DFT results

r2SCAN meta-GGA predicts that BaVN3 (space group Cmcm) has a nearest-neighbour N–N distance of 1.33 angstrom, a closest V–N contact distance of 1.81 angstrom and a closest Ba–N contact distance of 2.85 angstrom.
r2SCAN meta-GGA predicts that monoclinic ZrHfS (space group C2/m) has a closest Hf–S contact distance of 2.58 angstrom and a closest Zr–S contact distance of 2.60 angstrom.
r2SCAN meta-GGA gives TiAuIn2 (space group P4/mmm) a closest Au–In contact distance of 2.98 angstrom and a closest Ti–In contact distance of 2.98 angstrom.
r²SCAN+U predicts that monoclinic ZrNiBi$_2$O$_6$ (space group P2$_1$/c) has a closest Ni–O contact distance of 2.10 angstrom, a closest Zr–O contact distance of 2.10 angstrom and a closest Bi–O contact distance of 2.23 angstrom.
r2SCAN meta-GGA predicts that tetragonal Zn$_6$AuCo (space group P4/mmm) has a closest Co–Zn contact distance of 2.64 angstrom, a nearest-neighbour Zn–Zn distance of 2.64 angstrom and a closest Au–Zn contact distance of 2.66 angstrom.
r²SCAN+rVV10 predicts that Na4HgBr4 (space group I4/m) has a closest Na–Br contact distance of 2.86 angstrom and a closest Na–Hg contact distance of 3.44 angstrom.
r2SCAN meta-GGA gives La3Mg3Ir2Pd (space group P-62m) a closest Mg–Pd contact distance of 2.74 angstrom, a closest Mg–Ir contact distance of 2.96 angstrom and a closest La–Ir contact distance of 3.07 angstrom.
r²SCAN+rVV10 predicts that triclinic C$_{12}$H$_{20}$N$_2$O$_5$ (space group P-1) has a closest H–O contact distance of 0.98 angstrom, a closest H–N contact distance of 1.02 angstrom, a closest C–H contact distance of 1.08 angstrom, a closest C–O contact distance of 1.25 angstrom and a closest C–N contact distance of 1.32 angstrom.
r2SCAN meta-GGA gives cubic AuRhFe$_4$ (space group F-43m) a nearest-neighbour Fe–Fe distance of 2.39 angstrom, a closest Fe–Au contact distance of 2.82 angstrom and a closest Fe–Rh contact distance of 2.82 angstrom.
r²SCAN+rVV10 predicts that Tl3MnPa2S6 (space group C2/m) has a closest Mn–S contact distance of 2.63 angstrom, a closest Pa–S contact distance of 2.74 angstrom and a closest Tl–S contact distance of 3.17 angstrom.
r2SCAN meta-GGA predicts that orthorhombic NaZn$_2$Se$_2$O$_7$H (space group Pnma) has a closest H–O contact distance of 0.97 angstrom, a closest Se–O contact distance of 1.70 angstrom, a closest Zn–O contact distance of 2.03 angstrom and a closest Na–O contact distance of 2.29 angstrom.
r2SCAN meta-GGA predicts that PuRhAsH (space group P4/nmm) has a closest Pu–H contact distance of 2.32 angstrom and a closest Rh–As contact distance of 2.49 angstrom.
r2SCAN meta-GGA predicts that monoclinic Pd$_4$Hf$_3$Sb$_4$ (space group Pm) has a closest Pd–Sb contact distance of 2.61 angstrom, a closest Hf–Sb contact distance of 2.80 angstrom and a closest Hf–Pd contact distance of 2.93 angstrom.
r2SCAN meta-GGA gives tetragonal HfKRb$_2$OF$_5$ (space group I4mm) a closest Hf–O contact distance of 1.87 angstrom, a closest Hf–F contact distance of 2.04 angstrom, a closest K–F contact distance of 2.51 angstrom and a closest Rb–F contact distance of 3.08 angstrom.
r2SCAN meta-GGA predicts that tetragonal NbNaO$_3$ (space group P4/mbm) has a closest Nb–O contact distance of 1.98 angstrom and a closest Na–O contact distance of 2.50 angstrom.
r2SCAN meta-GGA predicts that Fe3Ni13 (space group P-6m2) has a nearest-neighbour Ni–Ni distance of 2.44 angstrom and a closest Fe–Ni contact distance of 2.48 angstrom.